Calculated properties

Task: estimate the HSE06 result for NiPbCl6 [R-3, rhombohedral].
Answer: volume of the unit cell (hexagonal axes) 598.6 Å³ and number of atoms in the cell 24

Q: What does r2SCAN give for BeHg2Zn2Se5 [R3m, rhombohedral]?
A: The volume of the unit cell (hexagonal axes, 30 atoms) is 724.5 Å³.

Task: estimate the r2SCAN+rVV10 result for Mg3Br4Cl2 [Imma, orthorhombic].
Answer: volume of the unit cell (Z = 8) 1800 Å³

Q: What does r2SCAN give for Os3Be [P63/mmc]?
A: The volume of the unit cell (8 atoms) is 103.9 Å³.

Task: estimate the PBE result for TaWCB [P-6m2, hexagonal].
Answer: volume of the unit cell (4 atoms) 52.97 Å³

Q: What does r2SCAN give for Sr3SnS4 [I-43m]?
A: The volume of the unit cell is 1757 Å³ and the number of atoms in the cell is 64.

Q: What does PET-OMAD-S (machine-learned potential) give for In6Sn [C2/m, monoclinic] (remark: doubtful: it relaxed to a cell whose proportions differ from the given one's by over 8%)?
A: The volume of the unit cell is 360.6 Å³, the number of formula units Z is 2 and the volume per atom is 25.76 Å³.

Task: estimate the r2SCAN+rVV10 result for GdBi8Ge7SbTe19 [Cm, monoclinic].
Answer: volume of the unit cell (72 atoms) 2285 Å³

Q: What does LDA give for Rb3TaSeTe3 [R3m, rhombohedral]?
A: The volume of the unit cell (hexagonal axes) is 893.7 Å³, the number of formula units Z is 3 and the volume per atom is 37.24 Å³.

Task: estimate the r2SCAN+rVV10 result for Cu3BeI5 [C222].
Answer: volume of the unit cell 1012 Å³ and number of atoms in the cell 36

Q: What does r2SCAN+rVV10 give for Hg3STe2 [Cmc2_1, orthorhombic]?
A: The volume of the unit cell (24 atoms) is 753.6 Å³ and the volume per atom is 31.40 Å³.

Task: estimate the MACE-MPA-0 (machine-learned potential) result for BeHfSi [P63/mmc].
Answer: volume of the unit cell 83.37 Å³ and number of formula units Z 2

Q: What does r2SCAN give for Au3Cu5 [Cmmm, orthorhombic]?
A: The volume of the unit cell is 221.2 Å³ and the number of atoms in the cell is 16.

Task: estimate the r2SCAN result for Ni3Pt [Pmmm, orthorhombic].
Answer: volume of the unit cell (4 atoms) 47.64 Å³

Task: estimate the HSEsol result for TlCu15Ga16Te32 [P1].
Answer: volume of the unit cell 1734 Å³ and number of formula units Z 1

Q: What does rev-vdW-DF2 give for InHBr [C2/m, monoclinic]?
A: The volume of the unit cell (12 atoms) is 353.9 Å³.

Task: estimate the MACE-MPA-0 (machine-learned potential) result for PtNi3GeSi3 [Pm].
Answer: volume of the unit cell (Z = 1) 106.4 Å³

Task: estimate the r2SCAN result for Zr2TaC3 [I4/mmm].
Answer: volume of the unit cell (12 atoms) 148.1 Å³ and volume per atom 12.34 Å³

Task: estimate the MACE-MPA-0 (machine-learned potential) result for La2Pt3Hg3 [Amm2].
Answer: volume of the unit cell 379.3 Å³, number of atoms in the cell 16 and volume per atom 23.71 Å³

Task: estimate the r2SCAN result for Mn4HgGaC2 [P-6m2].
Answer: volume of the unit cell (Z = 1) 97.35 Å³

Task: estimate the r2SCAN+D3(BJ)-ATM result for Hg3ZnSe3Te [R3m].
Answer: volume of the unit cell (hexagonal axes) 689.7 Å³ and number of formula units Z 3

Task: estimate the r2SCAN+rVV10 result for MgPtBi [F-43m, cubic].
Answer: volume of the unit cell (12 atoms) 267.0 Å³

Task: estimate the r2SCAN result for niobium monocarbide [P-6m2, hexagonal].
Answer: volume of the unit cell (Z = 1) 23.20 Å³ and volume per atom 11.60 Å³

Task: estimate the r2SCAN result for Co4NiRhIr2 [P4/mmm, tetragonal].
Answer: volume of the unit cell 99.28 Å³ and number of formula units Z 1